Simulation summary

Compound, Space group, Theory, Result
Al2InP3, "I-4m2, #119", PBEsol, cell volume (12 atoms) 263.7 Å³
SbTeSe4, "C2/c, #15", rev-vdW-DF2, conventional cell volume (Z = 8) 1289 Å³